* Cu3O16P4V in Pm, No. 6: HSE06 calculated direct band gap 1.17 eV
* C12H9CoO4 in C2/c, No. 15: r2SCAN+rVV10 calculated direct band gap 2.73 eV
* titanium(III) oxide (Ti2O3) in Fddd, No. 70: r2SCAN+U calculated direct band gap 0.46 eV
* Tl3Bi2NpS6 in C2/m: HSE06 calculated direct band gap 1.32 eV